- rhombohedral Ba1 Hf1 S3 (space group #167): GGA-PBEsol unit-cell volume (hexagonal axes, 30 atoms) 717.4 Å³, volume per atom 23.91 Å³
- Y2MgCu2 (space group P4/mbm): r2SCAN meta-GGA unit-cell volume 215.6 Å³, number of atoms in the cell 10
- trigonal As2 Cu1 Y1 Zn1 (space group #156): r2SCAN meta-GGA unit-cell volume (5 atoms) 97.40 Å³
- rhombohedral Mg1 Sc2 Te4 (space group #166): HSE06+D3 unit-cell volume (hexagonal axes) 608.1 Å³, number of formula units Z 3
- orthorhombic Cu2 Hg1 S2 Se2 Si1 (space group #42): HSE06 hybrid DFT unit-cell volume 676.4 Å³, number of atoms in the cell 32, volume per atom 21.14 Å³
- orthorhombic Ga1 In3 (space group #65): r2SCAN meta-GGA unit-cell volume 194.0 Å³, number of formula units Z 2
- monoclinic I1 Li3 S3 Ti1 (space group #6): r2SCAN+rVV10 unit-cell volume 153.4 Å³, number of atoms in the cell 8
- orthorhombic perovskite NdInO₃: r2SCAN meta-GGA unit-cell volume (Z = 4) 273.6 Å³, volume per atom 13.68 Å³
- tetragonal Au1 Cs5 Sn4 (space group #115): r2SCAN meta-GGA unit-cell volume 541.1 Å³, number of formula units Z 1
- tetragonal Mn1 Pb4 Se2 Te3 (space group #107): r2SCAN meta-GGA (remark: not the ground state) unit-cell volume 621.9 Å³, number of formula units Z 2
- triclinic Al1 Ga1 O8 V2 (space group #2): r2SCAN meta-GGA unit-cell volume 227.3 Å³, number of atoms in the cell 24
- monoclinic Al1 As2 In6 Sb5 (space group #8): GGA-PBEsol unit-cell volume 883.2 Å³, number of atoms in the cell 28
- tetragonal Hf1 N4 V3 (space group #123): SevenNet-0 (machine-learned potential) unit-cell volume 76.22 Å³, number of formula units Z 1
- orthorhombic Mg2 P2 Sn1 Te1 (space group #36): r2SCANh unit-cell volume 656.2 Å³, number of atoms in the cell 24, volume per atom 27.34 Å³
- tetragonal Ca1 Ni2 P2 (space group #139): GGA-PBE unit-cell volume 143.4 Å³, number of formula units Z 2
- monoclinic Ge6 Pb1 Si4 Sn1 (space group #6): optB88-vdW unit-cell volume 305.6 Å³, number of formula units Z 1